{"compound": "C₃₄H₁₆", "space_group": "P2₁/c", "system": "-2.25% isotropic strain within the (001) plane", "method": "PBEsol+D3(BJ)", "hole mass (harmonic mean over directions) [m_e]": 2.866}
{"compound": "Zn₂SnSiAs₄", "space_group": "I4̄", "method": "r2SCAN", "elastic constant (C11) [GPa]": 106, "elastic constant (C12) [GPa]": 49.2, "elastic constant (C13) [GPa]": 51.1, "elastic constant (C33) [GPa]": 106, "elastic constant (C44) [GPa]": 53.3, "elastic constant (C66) [GPa]": 51.9}
{"compound": "W₂Mn₃Si", "space_group": "P6₃/mmc", "method": "r2SCAN", "plasma frequency [eV]": 1.92, "rms Fermi velocity [×10⁵ m/s]": 1.99, "resistivity times mean free path [×10⁻¹⁶ Ω m²]": 28.8, "lowest plasma frequency [eV]": 1.79, "highest plasma frequency [eV]": 2.17, "resistivity times mean free path along best axis [×10⁻¹⁶ Ω m²]": 23.4}
{"compound": "Hg₃Zn₃S₂Te₄", "space_group": "P3m1", "method": "HSE06", "energy of formation [eV/atom]": -0.4}